We ran r2SCAN+rVV10 with HSE06 band edges on a tetragonal CuMnAs(100) contact to orthorhombic AgCu2PS4(010) (remark: this method failed a lab check: a barrier's change between two metals on one substrate) and found that its n-SBH is 1.55 eV and its p-SBH is 0.94 eV.

When a cubic ScPd3(110) contact to monoclinic MgV2O6(001) is calculated with r2SCAN+rVV10 with HSE06 band edges (remark: this method failed a lab check: a barrier's change between two metals on one substrate), the n-SBH is 0.554 eV and the p-SBH is 3.43 eV.

When a hexagonal Co(0001) contact to cubic CdS(110) is calculated with r2SCAN+rVV10 with HSE06 band edges (remark: this method failed a lab check: a barrier's change between two metals on one substrate), the n-SBH is -0.170 eV and the p-SBH is 2.28 eV.

We ran r2SCAN with HSE06 band edges on the GaAs(110)/Pd interface (remark: this method failed a lab check: a barrier's change between two contacts on one III–V crystal; this method failed a lab check: a barrier's change between two nitrides or other such compounds on Si or Ge) and found that its n-SBH is 0.71 eV and its p-SBH is 0.52 eV. Experiment gives Pd on GaAs a Schottky barrier for electrons of 0.93 eV (single crystal, (100) face, n-type, clean surface, C/V) and a Schottky barrier for holes of 0.5 eV (single crystal, (100) face, p-type, I-V).

When a rhombohedral MoB2(10-14) contact to trigonal SrZn2As2(10-11) is calculated with r2SCAN+rVV10 with HSE06 band edges (remark: this method failed a lab check: a barrier's change between two metals on one substrate), the n-SBH is 0.63 eV and the p-SBH is 0.46 eV.

We ran r2SCAN with HSE06 band edges on ZrIr2 on In2AsP(001) (remark: this method failed its lab check) and found that its n-SBH is -0.05 eV and its p-SBH is 0.80 eV.

We ran r2SCAN+rVV10 with HSE06 band edges on P63/mmc NiSb(0001) on C2/m MnPS3(001) (remark: this method failed a lab check: a barrier's change between two metals on one substrate) and found that its n-SBH is 0.90 eV and its p-SBH is 2.09 eV.

We ran r2SCAN+rVV10 with HSE06 band edges on a rhombohedral Y2C(0001) contact to zircon-type HfSiO4(100) (remark: this method failed a lab check: a barrier's change between two metals on one substrate) and found that its n-SBH is 1.83 eV and its p-SBH is 5.46 eV.

We ran r2SCAN+rVV10 with HSE06 band edges on a face-centered cubic Au(111) contact to rhombohedral NaLuS2(0001) (remark: this method failed a lab check: a barrier's change between two metals on one substrate) and found that its n-SBH is 2.92 eV and its p-SBH is 0.328 eV.

When Ti3Sb on SiGe(001) is calculated with r2SCAN with HSE06 band edges (remark: this method failed its lab check), the n-SBH is 0.45 eV and the p-SBH is 0.58 eV.

We ran r2SCAN+rVV10 with HSE06 band edges on a cubic ScPt(110) contact to orthorhombic Ag2BaSnSe4(010) (remark: this method failed a lab check: a barrier's change between two metals on one substrate) and found that its n-SBH is 0.307 eV and its p-SBH is 0.566 eV.

We ran r2SCAN+rVV10 with HSE06 band edges on the Co(10-10)–single-layer GaS interface (remark: this method failed a lab check: a barrier's change between two contacts, against spectra) and found that its n-SBH is 0.663 eV and its p-SBH is 2.61 eV.

When P4/mmm FePd(001) on Fm-3m MgO(100) is calculated with r2SCAN+rVV10 with HSE06 band edges (remark: this method failed a lab check: a barrier's change between two metals on one substrate), the n-SBH is 3.72 eV and the p-SBH is 2.97 eV.

We ran r2SCAN with HSE06 band edges on MgAu on AlGaN2(0001) (remark: this method failed its lab check) and found that its n-SBH is 2.06 eV and its p-SBH is 2.12 eV.

We ran r2SCAN+rVV10 with HSE06 band edges on a monoclinic Ir4Si5(001) contact to rhombohedral InSe(0001) (remark: this method failed a lab check: a barrier's change between two metals on one substrate) and found that its n-SBH is 0.07 eV and its p-SBH is 1.06 eV.

When the InP(110)/ZrSi interface is calculated with r2SCAN with HSE06 band edges (remark: this method failed a lab check: a barrier's change between two contacts on one III–V crystal; this method failed a lab check: a barrier's change between two nitrides or other such compounds on Si or Ge), the n-SBH is 0.34 eV and the p-SBH is 1.00 eV.